Task: estimate the r²SCAN result for Ti2TaPb (P4/mmm).
Answer: principal EFG component Vzz at the Ti site -1.03 ×10²¹ V/m², EFG asymmetry parameter η at the Ti site 0.00, Ti NQCC (absolute value) 6.13 MHz, highest Ti NQR frequency 1.31 MHz, principal EFG component Vzz at the Ta site 32.4 ×10²¹ V/m² and EFG asymmetry parameter η at the Ta site 0.00

Q: What does r²SCAN give for ScAg3Zn4 (P4/mmm)?
A: The principal EFG component Vzz at the Sc site is -0.92 ×10²¹ V/m², the EFG asymmetry parameter η at the Sc site is 0.00, the Sc NQCC (absolute value) is 4.87 MHz, the highest Sc NQR frequency is 1.04 MHz, the principal EFG component Vzz at the Zn site is -0.95 ×10²¹ V/m² and the EFG asymmetry parameter η at the Zn site is 0.41.

Task: estimate the r²SCAN result for La2Ni4PdGe3 (P-4m2).
Answer: principal EFG component Vzz at the La site -3.14 ×10²¹ V/m², EFG asymmetry parameter η at the La site 0.61, La NQCC (absolute value) 15.6 MHz, highest La NQR frequency 3.22 MHz, principal EFG component Vzz at the Pd site 5.00 ×10²¹ V/m² and EFG asymmetry parameter η at the Pd site 0.00

Task: estimate the r2SCAN+rVV10 result for K2BaNpSe4 (P2/m).
Answer: principal EFG component Vzz at the Ba site -7.66 ×10²¹ V/m², EFG asymmetry parameter η at the Ba site 0.95, Ba NQCC (absolute value) 43.7 MHz and highest Ba NQR frequency 25.0 MHz

Task: estimate the r2SCAN+U result for cesium hexafluorouranate(V) (R-3).
Answer: principal EFG component Vzz at the Cs site 7.47 ×10²¹ V/m², EFG asymmetry parameter η at the Cs site 0.00, Cs NQCC (absolute value) 0.619 MHz, highest Cs NQR frequency 0.133 MHz, principal EFG component Vzz at the F site 3.91 ×10²¹ V/m² and EFG asymmetry parameter η at the F site 0.22

Task: estimate the r²SCAN result for Fe2Co2Al (R-3m).
Answer: principal EFG component Vzz at the Fe site 1.72 ×10²¹ V/m², EFG asymmetry parameter η at the Fe site 0.00, principal EFG component Vzz at the Co site 0.69 ×10²¹ V/m², EFG asymmetry parameter η at the Co site 0.00, Co NQCC (absolute value) 7.04 MHz and highest Co NQR frequency 1.51 MHz

Task: estimate the r2SCAN+rVV10 result for Cs2NaGdI6 (Fm-3m).
Answer: principal EFG component Vzz at the Cs site 0.00 ×10²¹ V/m², principal EFG component Vzz at the Na site 0.00 ×10²¹ V/m², principal EFG component Vzz at the Gd site 0.00 ×10²¹ V/m², principal EFG component Vzz at the I site 11.8 ×10²¹ V/m², EFG asymmetry parameter η at the I site 0.00 and I NQCC (absolute value) 197 MHz

Task: estimate the r²SCAN result for Mg7Cu2Ga2 (C2/m).
Answer: principal EFG component Vzz at the Cu site 1.29 ×10²¹ V/m², EFG asymmetry parameter η at the Cu site 0.44, Cu NQCC (absolute value) 6.86 MHz, highest Cu NQR frequency 3.54 MHz, principal EFG component Vzz at the Ga site 1.83 ×10²¹ V/m² and EFG asymmetry parameter η at the Ga site 0.89

Q: What does r²SCAN give for NaPaOS2 (Cmcm)?
A: The principal EFG component Vzz at the O site is 1.27 ×10²¹ V/m², the EFG asymmetry parameter η at the O site is 0.36, the O NQCC (absolute value) is 0.788 MHz, the highest O NQR frequency is 0.231 MHz, the principal EFG component Vzz at the S site is 1.60 ×10²¹ V/m² and the EFG asymmetry parameter η at the S site is 0.39.

Q: What does r²SCAN give for BeV2O6 (C2/c)?
A: The principal EFG component Vzz at the Be site is 0.029 ×10²¹ V/m², the EFG asymmetry parameter η at the Be site is 0.59, the Be NQCC (absolute value) is 0.037 MHz, the highest Be NQR frequency is 0.019 MHz, the principal EFG component Vzz at the V site is -3.01 ×10²¹ V/m² and the EFG asymmetry parameter η at the V site is 0.90.

Task: estimate the r2SCAN+U result for NiCo3F8 (P1).
Answer: principal EFG component Vzz at the Ni site 3.76 ×10²¹ V/m², EFG asymmetry parameter η at the Ni site 0.37, Ni NQCC (absolute value) 14.7 MHz and highest Ni NQR frequency 7.53 MHz

Q: What does r²SCAN give for Pd2Pt6Al (P42/mnm)?
A: The principal EFG component Vzz at the Pd site is -1.22 ×10²¹ V/m², the Pd NQCC (absolute value) is 19.4 MHz, the principal EFG component Vzz at the Al site is -0.28 ×10²¹ V/m² and the EFG asymmetry parameter η at the Al site is 0.02.

Task: estimate the r²SCAN result for PdSiP (C2/m).
Answer: principal EFG component Vzz at the Si site -4.02 ×10²¹ V/m², EFG asymmetry parameter η at the Si site 0.66, principal EFG component Vzz at the P site -2.95 ×10²¹ V/m² and EFG asymmetry parameter η at the P site 0.86

Q: What does r2SCAN+rVV10 give for TlOsH2Br8 (C2/m)?
A: The principal EFG component Vzz at the Tl site is -15.6 ×10²¹ V/m², the EFG asymmetry parameter η at the Tl site is 0.55, the principal EFG component Vzz at the H site is 1.53 ×10²¹ V/m², the EFG asymmetry parameter η at the H site is 0.02, the H NQCC (absolute value) is 0.106 MHz and the highest H NQR frequency is 0.080 MHz.

Q: What does r2SCAN+U give for Sr3Co2O4Cl2 (I4/mmm)?
A: The principal EFG component Vzz at the Co site is 1.16 ×10²¹ V/m², the EFG asymmetry parameter η at the Co site is 0.00, the Co NQCC (absolute value) is 11.8 MHz, the highest Co NQR frequency is 2.53 MHz, the principal EFG component Vzz at the O site is 6.24 ×10²¹ V/m² and the EFG asymmetry parameter η at the O site is 0.63.

Task: estimate the r2SCAN+rVV10 result for La6Sn2NF (Fm-3m).
Answer: principal EFG component Vzz at the La site -8.30 ×10²¹ V/m², EFG asymmetry parameter η at the La site 0.00, La NQCC (absolute value) 41.3 MHz, highest La NQR frequency 8.86 MHz, principal EFG component Vzz at the Sn site 0.00 ×10²¹ V/m² and principal EFG component Vzz at the N site 0.00 ×10²¹ V/m²

Task: estimate the r²SCAN result for HfZr2IrAu2In3 (Amm2).
Answer: principal EFG component Vzz at the Hf site -6.60 ×10²¹ V/m², Hf NQCC (absolute value) 538 MHz, highest Hf NQR frequency 112 MHz and principal EFG component Vzz at the Zr site -3.03 ×10²¹ V/m²

Task: estimate the r²SCAN result for ZrTaAu (P4/nmm).
Answer: principal EFG component Vzz at the Zr site -0.70 ×10²¹ V/m², EFG asymmetry parameter η at the Zr site 0.00, Zr NQCC (absolute value) 2.98 MHz, highest Zr NQR frequency 0.893 MHz, principal EFG component Vzz at the Ta site 17.8 ×10²¹ V/m² and EFG asymmetry parameter η at the Ta site 0.00

Task: estimate the r2SCAN+rVV10 result for NH4AgMoS4 (I-4).
Answer: principal EFG component Vzz at the N site 0.01 ×10²¹ V/m², EFG asymmetry parameter η at the N site 0.00, N NQCC (absolute value) 0.0050 MHz, highest N NQR frequency 0.0037 MHz, principal EFG component Vzz at the H site 3.05 ×10²¹ V/m² and EFG asymmetry parameter η at the H site 0.01

Q: What does r2SCAN+rVV10 give for Fr3ScO3 (C2/m)?
A: The principal EFG component Vzz at the Sc site is 5.77 ×10²¹ V/m², the EFG asymmetry parameter η at the Sc site is 0.34, the Sc NQCC (absolute value) is 30.7 MHz and the highest Sc NQR frequency is 6.50 MHz.

Task: estimate the r2SCAN+rVV10 result for Cs2La2PaS6 (C2/m).
Answer: principal EFG component Vzz at the Cs site -11.0 ×10²¹ V/m², EFG asymmetry parameter η at the Cs site 0.12, Cs NQCC (absolute value) 0.909 MHz, highest Cs NQR frequency 0.194 MHz, principal EFG component Vzz at the La site 8.18 ×10²¹ V/m² and EFG asymmetry parameter η at the La site 0.02

Task: estimate the r²SCAN result for WMo2 (P-3m1).
Answer: principal EFG component Vzz at the W site -1.98 ×10²¹ V/m², EFG asymmetry parameter η at the W site 0.00, principal EFG component Vzz at the Mo site 0.44 ×10²¹ V/m², EFG asymmetry parameter η at the Mo site 0.00, Mo NQCC (absolute value) 0.235 MHz and highest Mo NQR frequency 0.071 MHz

Task: estimate the r2SCAN+rVV10 result for KTlSiSe3 (C2/m).
Answer: principal EFG component Vzz at the Si site -2.23 ×10²¹ V/m² and EFG asymmetry parameter η at the Si site 0.89

Q: What does r²SCAN give for Ca2MgCu4Ga3 (P-4m2)?
A: The principal EFG component Vzz at the Ca site is 0.90 ×10²¹ V/m², the EFG asymmetry parameter η at the Ca site is 0.39, the Ca NQCC (absolute value) is 0.892 MHz, the highest Ca NQR frequency is 0.188 MHz, the principal EFG component Vzz at the Mg site is 0.28 ×10²¹ V/m² and the EFG asymmetry parameter η at the Mg site is 0.00.